{"formula": "monoclinic Li2In2SiS6", "sg": "Cc", "xc": "r2SCAN+rVV10", "net moment [μB/formula unit]": 0.00}
{"formula": "orthorhombic Ca2MnIr2", "sg": "Immm", "xc": "r2SCAN", "net magnetic moment [μB per formula unit]": 0.00}
{"formula": "orthorhombic Ca3IrZn2", "sg": "Pnma", "xc": "PBEsol", "magnetic moment per formula unit [μB]": 0.00}
{"formula": "orthorhombic Nd2Ge3Te5Se5", "sg": "Pmn21", "xc": "vdW-DF3-opt2", "remark": "4f moments left out", "total spin moment [μB/formula unit]": 0.00}